First-principles data

BiPtSe (P3m1) by r2SCAN => unscreened plasma energy of the conduction electrons 5.55 eV, unscreened plasma energy (minimum over polarisation directions) 4.53 eV, lowest volume plasmon energy Ep 9.28 eV, solar energy absorption of an opaque layer 40 %, visible transmittance T_vis at a film thickness of 10 nm 22 %, hyperbolic bandwidth 0.00 eV
PtGe (R-3m) by optB88-vdW => electronic DOS in a window of about ±0.2 eV centered on the Fermi energy 0.342 states/eV per atom, mean Fermi velocity ⟨vF⟩ 10.15 10⁵ m/s
TiWCrC3 (P3m1) by SevenNet-l3i5 (machine-learned potential) => lowest q = 0 optical phonon frequency ν_opt (minus sign if imaginary) 31.44 1/cm
AgAlO2 (I-42d) by r2SCAN shifted to the HSE06 gap => calculated absorption edge offset above Eg 0.45 eV, photon energy at which the direct absorption coefficient reaches 10 μm⁻¹ 5.26 eV, absorption coefficient at 589 nm from direct transitions 0.00 per μm, photovoltaic efficiency limit of a 0.5 μm film from direct optical transitions 6.4 %
SOF2 (Cm) by the Bethe-Salpeter equation for an X-ray absorption spectrum (on r2SCAN's bands) => BSE absorption cross-section at the first S K-edge peak 0.74 Mb
Ca2ZrTiO6 (P21/c) by r2SCAN => calculated energy band gap 3.44 eV
FrBi5S8 (C2/m) by r2SCAN+rVV10 => mean atomic volume 28.8 Å³/atom
cubic perovskite SrNbO3 (Pm-3m) by HSE06 => calculated energy band gap 0.00 eV